Compound & Symmetry & Case & Method & Remark & Result \\
\hline
Ni3SnP4O16 & Pm & - & r²SCAN+U & - & compression modulus 64 GPa \\
manganese aluminium boride MAB phase & - & (001) plane strained biaxially by +2% & r2SCAN meta-GGA & - & wavenumber of the lowest-lying optical phonon at the Brillouin zone centre (negative if imaginary) 212.1 cm^-1 \\
2H-MoS2 & P63/mmc & F on S's site next to W on Mo's site & r2SCAN meta-GGA & - & E_bind (F_S^{+1} + W_Mo^{0} ⇌ (F_S–W_Mo)^{+1}, > 0 is attractive) -0.06 eV; E_bind (F_S^{0} + W_Mo^{0} ⇌ (F_S–W_Mo)^{0}, > 0 is attractive) -0.03 eV; E_bind (F_S^{-1} + W_Mo^{0} ⇌ (F_S–W_Mo)^{-1}, > 0 is attractive) -0.04 eV \\
L1₁-ordered CuPt & - & - & MEAM (force field) & without LO-TO splitting & highest optical phonon frequency at Γ 170 cm^-1 \\